First-principles data

Task: estimate the PBE result for CdAlInTe4 in I-4, tetragonal.
Answer: theoretical minimum direct band gap 1.267 eV

Q: What does MS2 give for gallium arsenide (-3% uniaxial strain along [001])?
A: The lowest zone-centre optic mode frequency (negative when imaginary) is 275.4 cm^-1.

Q: What does GFN1-xTB (tight binding) give for cubic boron arsenide in F-43m, cubic (+2.4% biaxial strain in the (110) plane)?
A: The theoretical minimum direct band gap is 2.948 eV.
Experiment gives unstrained BAs (F-43m) a smallest direct gap of 4.12 eV (298 K, ellipsometry).

Task: estimate the PBEsol result for MgZnO2 in P-6m2 (+1% biaxial strain in the (0001) plane).
Answer: lowest zone-centre optic mode frequency (negative when imaginary) 196.7 cm^-1, κl,avg (300 K) 27.80 W/mK, lattice thermal conductivity perpendicular to the c axis at 300 K 22.39 W/mK, lattice contribution to the c-axis thermal conductivity at 300 K 38.62 W/mK and average lattice thermal conductivity of the isotopically pure crystal at 300 K 28.66 W/mK